First-principles data

r²SCAN+rVV10 predicts that RbCoCl3 (space group No. 194) has a magnetic moment of 0.00 μB/atom.
PBE predicts that PuB (space group No. 139) has a magnetic moment of 0.00 μB/atom.